* Sn2TcO6 (Pbcn, orthorhombic): r²SCAN unit-cell volume (36 atoms) 417.6 Å³
* W2S3Te (P1, triclinic): SevenNet-0+D3(BJ) (machine-learned potential) unit cell volume 115.5 Å³, number of formula units Z 1, volume per atom 19.25 Å³
* TaAu (P4/mmm, tetragonal): r²SCAN cell volume 34.61 Å³, number of formula units Z 1
* Cd4Mg3Se2Te5 (R3m): PET-MAD-S 1.6+D3(BJ) (machine-learned potential) cell volume V (hexagonal axes) 1341 Å³, number of formula units Z 3
* Rb2Bi2O5 (P1): AM05 (remark: doubtful: a reported test of magnetic order or of stability may not show what is said of it) cell volume V 194.8 Å³, number of formula units Z 1, volume per atom 21.64 Å³
* ordered PtGe0.25Si0.75 (R3m, rhombohedral): PET-OMat-S (machine-learned potential) volume of the unit cell (hexagonal axes) 374.9 Å³, number of atoms in the cell 24
* TcIrSi3 (P-4c2): r²SCAN cell volume (20 atoms) 281.8 Å³
* TiMo (Cmmm, orthorhombic): EAM (force field) (remark: doubtful: it relaxed to a cell whose proportions differ from the given one's by over 8%) unit cell volume (4 atoms) 66.07 Å³
* H4MnO2Cl2 (C2/m, monoclinic): PET-OMat-S+D3(BJ) (machine-learned potential) (remark: not the ground state) unit cell volume (Z = 2) 226.1 Å³
* Na4PdAuH4 (P4/mmm, tetragonal): r²SCAN unit-cell volume (Z = 1) 149.8 Å³
* Ni3AgCu2Sn2 (Pm, monoclinic): GGA-PBEsol conventional cell volume 109.9 Å³, number of atoms in the cell 8, volume per atom 13.74 Å³
* Ta2Mo4C3N3 (P3m1, trigonal): vdW-DF-cx unit cell volume (12 atoms) 122.5 Å³, volume per atom 10.21 Å³